| compound | symmetry | system | method | remark | top zone-centre optical mode [1/cm] |
|---|---|---|---|---|---|
| rhombohedral Ba₂La₂MnW₂O₁₂ | R3̄m | - | r2SCAN+U | has imaginary modes; without LO-TO splitting | 845 |
| monoclinic Cs₂Ga₂As₂O | C2/m | applied [100]–[010] shear of +6.75% | PBE0 | without LO-TO splitting | 648 |
| orthorhombic Rb₂TlAsO₄ | Imm2 | - | r2SCAN+D3(BJ)-ATM | without LO-TO splitting | 810 |
| orthorhombic Si₂CN₄ | Aea2 | ε_biax = -1% in the (001) plane | r2SCAN+D4 | without LO-TO splitting | 2365 |
| trigonal Ga₂NAs | P3m1 | ε_biax = +1.5% in the (112̄0) plane | SevenNet-0 (machine-learned potential) | without LO-TO splitting | 449 |
| orthorhombic LaAsS₃ | Pna2₁ | - | r2SCAN | without LO-TO splitting | 363 |
| W3Mo5 | P4mm | - | PET-MAD-S 1.6 (machine-learned potential) | without LO-TO splitting | 229 |
| tetragonal Ti₄AuCu | P4/mmm | - | PBEsol | without LO-TO splitting | 301 |
| hexagonal Ti₃Pd₃GeSi₂ | P6̄2m | - | PBEsol | without LO-TO splitting | 381 |